Within rVV10, a sheet of GeS (P63mc) (2 layers) is found to have a cleavage energy of 0.58 J m-2.
Within HSE06, a Hf dopant on a Sr site (9-fold site) in tetragonal Sr<sub>2</sub>Ir<sub>2</sub>InSi (P4mm) (1-in-8 replacement) is found to have a near-Fermi-level density of states (DOS, window half-width ≈ 0.4 eV) of 0.409 states/eV per atom.
Within LDA, trigonal Sn<sub>2</sub>GeBr<sub>6</sub> (P-31m) is found to have a ΔH<sub>f</sub> of -0.96 eV per atom.
MgBr<sub>2</sub> (0001) on a MgSe<sub>2</sub> (100) substrate was studied in r2SCAN+rVV10 with HSE06 band edges, where its valence band offset ΔE<sub>v</sub> (positive if lower in MgSe<sub>2</sub>) equals -2.00 eV and its conduction band offset ΔE<sub>c</sub> (positive if lower in MgSe<sub>2</sub>) equals 0.794 eV.